Calculated properties

r²SCAN gives tetragonal Cu₂MgAsSe₄ (I4̄2m, tetragonal) a real part of the dielectric constant at a wavelength of 633 nm of 10 and an absorptive part ε_2 of the complex permittivity for 633 nm light of 5.3.
r²SCAN predicts that monoclinic Ag₅SeF₂ (Cm, monoclinic) has a real part of the dielectric constant at a wavelength of 633 nm of 6.1 and an absorptive part ε_2 of the complex permittivity for 633 nm light of 12.
r²SCAN predicts that orthorhombic Sc₂MgIn₅ (Amm2, orthorhombic) has a real part of the dielectric constant at a wavelength of 633 nm of -10 and an absorptive part ε_2 of the complex permittivity for 633 nm light of 29.
r²SCAN predicts that Y4Ga2C (I4/mmm) has a real part of the dielectric constant at a wavelength of 633 nm of -0.49 and an absorptive part ε_2 of the complex permittivity for 633 nm light of 22.
r²SCAN gives tetragonal CaCoZnP (P4/nmm, tetragonal) a real part of the dielectric constant at a wavelength of 633 nm of -8.3 and an absorptive part ε_2 of the complex permittivity for 633 nm light of 9.9.
r²SCAN gives orthorhombic Ba₃Mg₃Sn₈ (Immm, orthorhombic) a real part of the dielectric constant at a wavelength of 633 nm of 5.9 and an absorptive part ε_2 of the complex permittivity for 633 nm light of 16.